When cubic NiRh3Al8 [Pm-3m] is calculated with HSE06, the conventional cell volume (12 atoms) is 192.9 Å³. When tetragonal NbRhAu [I4mm] is calculated with r2SCAN+SOC, the conventional cell volume is 98.03 Å³ and the number of atoms in the cell is 6.